Calculated properties

* Cd2SnSiAs4 (I-4), substitutional Cr impurity at the Sn site: the study of a defect (r2SCAN+rVV10, along one configuration coordinate) defect emission linewidth (FWHM) at room temperature 0.19 eV, HR factor of the defect 5.1
* ScZrTi (P-3m1): r2SCAN meta-GGA D(EF) 0.82 per eV per atom
* Fe2PdAl3 (P-3m1): RPA@PBEsol (remark: doubtful: it includes the strain energy of another functional's geometry) excess enthalpy over a mechanical mixture of Pm-3m FeAl and Pm-3m PdAl 23.77 meV per atom
* Ag2In2Te3S (C2), In monovacancy: r2SCAN+rVV10 with HSE06 band edges (remark: further charges may be stable) zero-phonon line (ZPL) for hole capture at q = -3 0.81 eV, dFC (hole capture, initial charge state -3) 0.13 eV, PL peak position for radiative hole capture by the -3 charge state 0.68 eV, emission FWHM at room temperature for hole capture in charge state -3 0.19 eV
* Sr3Mg2In9 (013) (Immm): r2SCAN meta-GGA work function Φ 2.97 eV
* AgCNH2S2 (I-42d): r2SCAN meta-GGA (remark: signs depend on the cell's orientation) second harmonic generation (SHG) coefficient d14 -11.3 pm/V
* CaSn2S3 (I4/mmm): PET-OMAD-S (machine-learned potential) volume 23.4 Å³ per atom
* Cr8Ni (I4/mmm): r2SCAN meta-GGA electronic density of states near the Fermi level (within about 0.2 eV) 1.101 states/eV per atom
* Zr3Pd4Sb4 (I-42m): r2SCAN meta-GGA wavenumber of the most intense infrared band 202 cm^-1, IIR of the strongest band 893 km/mol, combined IR intensity of all vibrational modes 1623 km/mol, highest polar LO phonon frequency 219 cm^-1
* CaMg5Sb4 (P-3m1): r2SCAN+rVV10 formation enthalpy -0.68 eV per atom
* Y8Cu (P-62m): r2SCAN meta-GGA ħω_p 1.58 eV, root-mean-square Fermi velocity 2.71 ×10⁵ m/s, bulk resistivity × electron mean free path 59.9 ×10⁻¹⁶ Ω m², lowest free-carrier plasma energy 1.20 eV, maximum plasma frequency 2.14 eV, ρλ along the most favorable axis 34.6 ×10⁻¹⁶ Ω m²
* cubic ScNi2 (111) on top of trigonal CaMg2Bi2 (0001): r2SCAN+rVV10 with HSE06 band edges (remark: this method failed a lab check: a barrier's change between two metals on one substrate) electron Schottky barrier 0.52 eV